zinc-blende GaSb (space group F-43m), -0.75% biaxial strain in the (110) plane by PBEsol => density 5.649 g/cm³, avg. NN distance rNN 2.631 angstrom, shortest Sb–neighbor distance in the first coordination shell 2.631 angstrom, maximum first-shell Sb–neighbour separation r_max 2.638 angstrom; vs observed: unstrained GaSb (sphalerite, F-43m): density 5.619 g/cm³
hexagonal Mn2Ge3O8 (space group P6_3mc) by r2SCAN+U+rVV10 => density 5.36 g/cm³, signed distance to the hull of all other phases (positive above) 61 meV/atom
monoclinic NaLa2TaO6 (space group P2_1/c) by r2SCAN => density 6.91 g/cm³, signed distance to the hull of all other phases (positive above) -5 meV/atom, E_coh 6.75 eV atom⁻¹
hexagonal monosodium phosphoramidate (NaPO3NH3) (space group P6_3) by r2SCAN => density 2.31 g/cm³, signed distance to the hull of all other phases (positive above) -19 meV/atom, E_coh 4.29 eV atom⁻¹